Calculated properties

crystal; space group; system; method; surface energy [J m⁻²]
CaSrSi₃; No. 63; (111) surface; DFT-LDA; 0.80